DFT results

Crystal  Symmetry  Theory  Remark  Excess enthalpy over a mechanical mixture of F-43m InP and F-43m AlP [meV per atom]
AlInP2  P-4m2  PBE0  doubtful: it includes the strain energy of another functional's geometry  11.95